Computed values

We ran hybrid DFT (HSE06) on an aluminum interstitial in Sr₃Al₂P₄ (C2/c) and found that its transition level above valence band (0/-1) is 1.90 eV and its transition level below conduction band (0/-1) is 0.08 eV.